First-principles data

Q: What does r2SCAN give for Ni3Cu5Pt6Co2 in C2 (remark: doubtful: the cell and its end members may not have kept one structure)?
A: The mixing enthalpy with respect to Imm2 CoPt3Ni4 and Imm2 CoPt3Cu4 is 22.42 meV/atom.